| Crystal | Symmetry | Case | Theory | Remark | Result |
|---|---|---|---|---|---|
| amorphous In–Sn–O (18.6 at.% In, 17.9 at.% Sn and 63.6 at.% O) | - | - | r2SCAN+rVV10 | a learned potential made the glass | vibrational specific heat (harmonic, T = 100 K) 0.159 J g⁻¹ K⁻¹; vibrational specific heat (harmonic, T = 150 K) 0.234 J g⁻¹ K⁻¹; vibrational specific heat (harmonic, T = 200 K) 0.292 J g⁻¹ K⁻¹; vibrational specific heat (harmonic, T = 250 K) 0.335 J g⁻¹ K⁻¹; vibrational specific heat (harmonic, T = 300 K) 0.366 J g⁻¹ K⁻¹; vibrational specific heat (harmonic, T = 400 K) 0.405 J g⁻¹ K⁻¹ |
| cubic Br6Rb2U | Fm-3m | - | r2SCAN+U | - | magnetic moment 0.2 μB per atom |
| tetragonal Cl2Cs2ORb2 | I4/mmm | - | r2SCAN with spin–orbit coupling | - | SOC-induced valence-band spin splitting 0.00 meV; coefficient α of the SOC-induced valence-band spin splitting 0.00 eV Å; spin-splitting energy ΔE (CB) 0.00 meV; spin-splitting strength α in the conduction band 0.00 eV Å |
| rhombohedral As2EuGa2O7 | R32 | - | r²SCAN | - | calculated E_g^dir 0.67 eV |
| tetragonal InMoRh2 | P4/mmm | - | r²SCAN | - | bulk modulus K 216 GPa |
| Mg2Mn2Ti | I4/mmm | - | MACE-MPA-0 (machine-learned potential) | - | bulk modulus K 52 GPa |
| tetragonal CuHfZr4 | P4/mmm | in the HfZr4Ag lattice | HSE06 | - | DOS within ~0.2 eV of E_F 0.875 states/eV per atom |
| orthorhombic CSc4Se3 | Cmmm | - | SG4 | - | ΔH_f -1.4 eV per atom |
| rhombohedral AgNiYZn | R3m | - | SevenNet-l3i5 (machine-learned potential) | - | lowest ω_opt(Γ) (< 0 if imaginary) 93.88 cm-1 |
| tetragonal Mg2Nb2Zr | I4/mmm | - | PBEsol | - | average volume per atom 20 Å3/atom |
| triclinic Ca2CuF8Sr | P-1 | - | r2SCAN shifted to the HSE06 gap | - | photon energy hν at the 1 per micron onset of direct absorption 5.55 eV; calculated energy difference ΔE (absorption onset minus band gap) 0.14 eV; photon energy hν at the 10 per micron onset of direct absorption 7.87 eV; α at 589 nm (direct transitions only) 0.00 per μm; photovoltaic efficiency limit of a 0.5 μm film from direct optical transitions 0.0 % |
| Hg4PbSe2Te3 | R3m | - | HSE06 | doubtful: it includes the strain energy of another functional's geometry | ΔH_f -0.3 eV per atom |
| orthorhombic Mn4NbV3 | Pmmm | - | r²SCAN | - | volume-normalized absorption cross section of a small nanosphere in water (400–700 nm) 10 μm²/μm³; volume-normalized absorption cross section of a small nanosphere in water (700–1350 nm) 6.5 μm²/μm³ |
| tetragonal Ag2InScSe4 | I-4 | - | r2SCAN+rVV10 | - | electron effective mass in the ab plane 0.31 m_e; c-axis electron effective mass 0.38 m_e |
| tetragonal dihafnium nitride (Hf2N) | I4_1/amd | - | PBEsol | - | E − E(P-3m1) 7.45 meV atom⁻¹ |
| orthorhombic ordered TiI1.5Cl1.5 | Amm2 | - | r2SCAN+U+rVV10 | - | energy offset ΔE to the next same-spin valence band 0.00 eV |